{"formula": "Sn3CdSSe3", "sg": "R3m", "xc": "LDA", "cell volume V (hexagonal axes, 24 atoms) [Å³]": 578.5, "volume per atom [Å³]": 24.10}
{"formula": "Ti2GaO", "sg": "R3m", "xc": "HSE06", "cell volume V (hexagonal axes) [Å³]": 151.4, "number of formula units Z": 3, "volume per atom [Å³]": 12.61}
{"formula": "Ba1 Bi1 Li1", "sg": "Pnma, no. 62", "xc": "r2SCAN+rVV10", "cell volume V [Å³]": 383.6, "number of atoms in the cell": 12}
{"formula": "Al1 Hf3 N1", "sg": "Pm-3m, no. 221", "xc": "PBE", "cell volume V (5 atoms) [Å³]": 86.10}
{"formula": "Pb5 Se6 Sn1", "sg": "P2/m, no. 10", "xc": "r2SCAN", "cell volume V [Å³]": 349.5, "number of atoms in the cell": 12}
{"formula": "half-Heusler NaCdAs", "xc": "r2SCAN", "cell volume V (12 atoms) [Å³]": 281.1, "volume per atom [Å³]": 23.42}
{"formula": "Fe2 Ge1 Hf1", "sg": "Fm-3m, no. 225", "xc": "PBEsol", "cell volume V (Z = 4) [Å³]": 206.2}
{"formula": "Al5 Cu2 Ni3", "sg": "Cmmm, no. 65", "xc": "PET-OMat-S (machine-learned potential)", "cell volume V [Å³]": 249.2, "number of formula units Z": 2, "volume per atom [Å³]": 12.46}
{"formula": "Nb1 O5 V1", "sg": "P4/nmm, no. 129", "xc": "rev-vdW-DF2", "cell volume V (Z = 2) [Å³]": 187.5}
{"formula": "rock-salt SrS", "sg": "Fm-3m", "xc": "HSE06", "cell volume V [Å³]": 219.5, "number of formula units Z": 4}
{"formula": "ordered Pb4MgTe0.5S2.5Se2", "sg": "Amm2, no. 38", "xc": "HSE06", "cell volume V [Å³]": 1091, "number of atoms in the cell": 40}
{"formula": "Hf1 O4 Sn1", "sg": "Pmn21, no. 31", "xc": "PBEsol", "cell volume V [Å³]": 122.4, "number of atoms in the cell": 12}
{"formula": "Pd2 Si3", "sg": "P63/mmc, no. 194", "xc": "r2SCAN", "cell volume V [Å³]": 157.5, "number of atoms in the cell": 10}
{"formula": "Ba2TiSeS3", "sg": "Immm", "xc": "r2SCAN+rVV10", "cell volume V (14 atoms) [Å³]": 367.8}
{"formula": "GeSc2Te4", "sg": "I-4m2", "xc": "PET-OMat-S (machine-learned potential)", "cell volume V (Z = 2) [Å³]": 412.8, "volume per atom [Å³]": 29.48}
{"formula": "Pb2 S1 Te1", "sg": "R-3m, no. 166", "xc": "PBEsol", "cell volume V (hexagonal axes) [Å³]": 351.6, "number of formula units Z": 3}
{"formula": "TiMoRe2", "sg": "I4/mmm", "xc": "r2SCAN", "cell volume V [Å³]": 241.0, "number of formula units Z": 4, "volume per atom [Å³]": 15.06}
{"formula": "Ge9 Si5 Sn2", "sg": "R3m, no. 160", "xc": "r2SCAN", "cell volume V (hexagonal axes) [Å³]": 1118, "number of formula units Z": 3}
{"formula": "ordered BaAgCuSe0.5S1.5", "sg": "Cm, no. 8", "xc": "MACE-MPA-0 (machine-learned potential)", "cell volume V (20 atoms) [Å³]": 473.2, "volume per atom [Å³]": 23.66}
{"formula": "Ir2 Pd1 Y4", "sg": "R-3m, no. 166", "xc": "PBEsol", "cell volume V (hexagonal axes) [Å³]": 465.2, "number of formula units Z": 3}
{"formula": "thallium sesquioxide (Tl2O3)", "sg": "C2/m, no. 12", "xc": "r2SCAN", "cell volume V [Å³]": 302.0, "number of atoms in the cell": 20}
{"formula": "KBiRu2O6", "sg": "Imm2", "xc": "r2SCAN", "cell volume V [Å³]": 242.5, "number of formula units Z": 2}
{"formula": "Al1 Ge3 Mo2", "sg": "P1, no. 1", "xc": "r2SCAN", "cell volume V [Å³]": 269.1, "number of formula units Z": 3, "volume per atom [Å³]": 14.95}
{"formula": "D022 trinickel aluminide", "xc": "HSE06", "cell volume V [Å³]": 87.98, "number of atoms in the cell": 8}
{"formula": "niobium triselenide (NbSe3)", "sg": "P21/m, no. 11", "xc": "r2SCAN", "cell volume V (24 atoms) [Å³]": 542.4}
{"formula": "ThFe2Co3", "sg": "Cmmm", "xc": "r2SCAN", "cell volume V [Å³]": 177.1, "number of atoms in the cell": 12}
{"formula": "Fe6 La1 Mo6 O36 Sr11", "sg": "P1, no. 1", "xc": "r2SCAN+U", "cell volume V [Å³]": 743.4, "number of formula units Z": 1, "volume per atom [Å³]": 12.39}
{"formula": "Nb2 P4 Ti1 W1", "sg": "Pmm2, no. 25", "xc": "OFR2", "cell volume V (8 atoms) [Å³]": 121.7}
{"formula": "LaAl3Ge3", "sg": "R-3", "xc": "r2SCAN", "cell volume V (hexagonal axes, 42 atoms) [Å³]": 988.7}
{"formula": "Al2 Ge2 Y1", "sg": "P-3m1, no. 164", "xc": "PET-OMat-S (machine-learned potential)", "cell volume V (5 atoms) [Å³]": 105.5}
{"formula": "Au1 Cr1 Mg2 N1", "sg": "P4/mmm, no. 123", "xc": "PBEsol", "remark": "not the ground state", "cell volume V [Å³]": 69.96, "number of formula units Z": 1}
{"formula": "Mn1 O6 Pa2", "sg": "P42/mnm, no. 136", "xc": "r2SCAN+U", "cell volume V (18 atoms) [Å³]": 262.4}